1. Mo0.75W0.25S2 on HfSSe: HSE06 with r²SCAN's spin-orbit shift calculated band gap of HfSSe 1.41 eV, calculated band gap of Mo<sub>0.75</sub>W<sub>0.25</sub>S<sub>2</sub> 2.06 eV
2. Cu2WS4 on HfNI: HSE06 with r²SCAN's spin-orbit shift calculated band gap of HfNI 1.37 eV, calculated band gap of Cu<sub>2</sub>WS<sub>4</sub> 2.48 eV
3. YOBr/GeI<sub>2</sub> heterobilayer: HSE06 with r²SCAN's spin-orbit shift calculated band gap of GeI<sub>2</sub> 2.66 eV, calculated band gap of YOBr 5.89 eV